Within r2SCAN+rVV10, amorphous Sb36Ge19Te28S17 (remark: a learned potential made the glass) is found to have a density of 5.29 g/cm^3. Within r2SCAN+rVV10, GaAsHI [P3m1] is found to have a density of 4.60 g/cm^3, a formation energy ΔEcp relative to the most competing phases of 53 meV/atom and a cohesive energy of 2.74 eV atom⁻¹. Within r2SCAN meta-GGA, LaGa4Ge2 [C2] is found to have a density of 6.32 g/cm^3, a formation energy ΔEcp relative to the most competing phases of 84 meV/atom, a cohesive energy of 3.61 eV atom⁻¹ and a density of states at the Fermi level of 0.37 per eV per atom. NiGaSn [F-43m] was studied in r2SCAN meta-GGA, where its density equals 7.95 g/cm^3, its formation energy ΔEcp relative to the most competing phases equals 44 meV/atom, its cohesive energy equals 3.82 eV atom⁻¹ and its density of states at the Fermi level equals 0.31 per eV per atom. Within r2SCAN meta-GGA, glassy B35Fe59Ga6 (remark: a learned potential made the glass) is found to have a density of 7.02 g/cm^3. Within r2SCAN+rVV10, Cd1 Te2 [Pa-3] is found to have a density of 6.62 g/cm^3, a formation energy ΔEcp relative to the most competing phases of 39 meV/atom and a cohesive energy of 2.42 eV atom⁻¹. Within r2SCAN meta-GGA, B5N35Ta10Zr50 glass (remark: a learned potential made the glass; some cells are partly ordered) is found to have a density of 7.50 g/cm^3. Mo3 Ni1 Te3 [P21/m] was studied in r2SCAN+rVV10, where its density equals 7.15 g/cm^3, its formation energy ΔEcp relative to the most competing phases equals 217 meV/atom, its cohesive energy equals 4.36 eV atom⁻¹ and its density of states at the Fermi level equals 0.10 per eV per atom. Si0.54Ca0.46O1.54 glass was studied in r2SCAN+rVV10 (remark: a learned potential made the glass), where its density equals 2.786 g/cm^3, its E equals 73.385 GPa, its average cation CN equals 5.004, its bond length averaged over all bonds equals 2.060 angstrom and its energy of formation from the elements equals -3.200 eV atom⁻¹. Within r2SCAN meta-GGA, Ti3W2Ru [P4/mmm] is found to have a density of 11.03 g/cm^3, an average nearest-neighbor distance of 2.694 angstrom, a lattice parameter a of 3.102 angstrom, a c lattice constant of 9.585 angstrom and an average of the 8 shortest interatomic distances from the Ti site of 2.714 angstrom. Within revTPSS, Al1 Co1 Sc4 [F-43m] is found to have a density of 3.76 g/cm^3 and a density of states at the Fermi level of 0.86 per eV per atom. Within r2SCAN meta-GGA, Al1 Na1 Te2 [C2] is found to have a density of 3.34 g/cm^3, a formation energy ΔEcp relative to the most competing phases of 51 meV/atom and a cohesive energy of 3.09 eV atom⁻¹. ordered Ba0.25Sr0.75O [Pm-3m] was studied in r2SCAN+rVV10, where its density equals 5.32 g/cm^3, its formation energy ΔEcp relative to the most competing phases equals 44 meV/atom and its cohesive energy equals 5.36 eV atom⁻¹. Cd1 Tl5 Y6 [Cmmm] was studied in r2SCAN meta-GGA, where its density equals 8.61 g/cm^3, its formation energy ΔEcp relative to the most competing phases equals 23 meV/atom, its cohesive energy equals 3.48 eV atom⁻¹ and its density of states at the Fermi level equals 0.60 per eV per atom. Ge28Se36Te36 glass was studied in r2SCAN+rVV10 (remark: a learned potential made the glass), where its density equals 4.810 g/cm^3, its E equals 17.210 GPa, its mean coordination equals 2.580, its bond length averaged over all bonds equals 2.516 angstrom and its energy of formation from the elements equals -0.075 eV atom⁻¹. amorphous La59Ti41 oxide was studied in r2SCAN+rVV10 (remark: a learned potential made the glass), where its density equals 5.521 g/cm^3, its E equals 90.2 GPa, its average cation CN equals 6.52, its bond length averaged over all bonds equals 2.310 angstrom and its energy of formation from the elements equals -3.63 eV atom⁻¹. Al5 Fe3 Li1 Pd1 [R3m] was studied in DFT (PBEsol), where its density equals 5.57 g/cm^3 and its density of states at the Fermi level equals 0.76 per eV per atom. Nb1 Sc1 Se4 [P2] was studied in r2SCAN+rVV10, where its density equals 5.24 g/cm^3, its formation energy ΔEcp relative to the most competing phases equals 62 meV/atom and its cohesive energy equals 4.91 eV atom⁻¹. Within r2SCAN+rVV10, La0.34Al0.07Te0.59O1.795 glass (remark: a learned potential made the glass) is found to have a density of 5.494 g/cm^3, an E of 46.738 GPa, an average cation CN of 5.014, a bond length averaged over all bonds of 2.223 angstrom and an energy of formation from the elements of -2.128 eV atom⁻¹. delafossite CuFeO2 was studied in r2SCAN+U, where its density equals 5.48 g/cm^3 and its formation energy ΔEcp relative to the most competing phases equals 7 meV/atom. In the lab, it shows a density of 5.41 g/cm³ (delafossite, natural mineral). Within r2SCAN meta-GGA, Al2 Co1 Os1 [Fm-3m] is found to have a density of 9.99 g/cm^3, a formation energy ΔEcp relative to the most competing phases of 5 meV/atom, a cohesive energy of 5.51 eV atom⁻¹ and a density of states at the Fermi level of 0.28 per eV per atom. Within r2SCAN meta-GGA, orthorhombic NdBO3 is found to have a density of 5.75 g/cm^3 and a formation energy ΔEcp relative to the most competing phases of -86 meV/atom. Within r2SCAN+rVV10, Bi2 Ca1 Mg1 [P4/nmm] is found to have a density of 6.81 g/cm^3, a formation energy ΔEcp relative to the most competing phases of 33 meV/atom, a cohesive energy of 2.92 eV atom⁻¹ and a density of states at the Fermi level of 0.24 per eV per atom. TbCd [Pm-3m] was studied in r2SCAN meta-GGA, where its density equals 8.63 g/cm^3 and its universal elastic anisotropy index equals 1.7. Within r2SCAN+U, Fe11 O20 Ti4 [C2/c] is found to have a density of 4.80 g/cm^3 and a formation energy ΔEcp relative to the most competing phases of 20 meV/atom. Within r2SCAN+rVV10, Cs1 Sb1 [P21/c] is found to have a density of 4.60 g/cm^3, a formation energy ΔEcp relative to the most competing phases of -37 meV/atom and a cohesive energy of 2.41 eV atom⁻¹. As measured, Cs1 Sb1 (P212121) has a density of 4.58 g/cm³ (X-ray). Cr5 Li4 O16 Ti3 [P2/m] was studied in r2SCAN+U, where its density equals 4.00 g/cm^3 and its formation energy ΔEcp relative to the most competing phases equals 9 meV/atom. B0.64Zn0.36O1.32 glass was studied in r2SCAN+rVV10 (remark: a learned potential made the glass), where its density equals 3.343 g/cm^3, its E equals 62.713 GPa, its average cation CN equals 3.618, its bond length averaged over all bonds equals 1.647 angstrom and its energy of formation from the elements equals -2.235 eV atom⁻¹. As32Ge31Te37 glass was studied in r2SCAN+rVV10 (remark: a learned potential made the glass), where its density equals 5.23 g/cm^3. Cd2 Sb2 Sr1 [Pnma] was studied in r2SCAN+rVV10, where its density equals 6.16 g/cm^3, its formation energy ΔEcp relative to the most competing phases equals 84 meV/atom and its cohesive energy equals 2.59 eV atom⁻¹. Within r2SCAN+rVV10, Al0.63Zr0.27Hf0.1O1.685 glass (remark: a learned potential made the glass) is found to have a density of 4.754 g/cm^3, an E of 157.340 GPa, an average cation CN of 5.316, a bond length averaged over all bonds of 1.953 angstrom and an energy of formation from the elements of -3.402 eV atom⁻¹. N1 S3 Sm3 [Pnma] was studied in r2SCAN meta-GGA (remark: 4f levels left out), where its density equals 5.96 g/cm^3.